{"formula": "Sr₄BN₃F₂", "sg": "R-3m, #166", "xc": "r2SCAN+rVV10", "magnetic moment [μB per formula unit]": 0.00}
{"formula": "Zr2MoMn2Fe", "sg": "Cmcm", "xc": "DFT-r2SCAN", "total magnetic moment [μB/formula unit]": 0.00}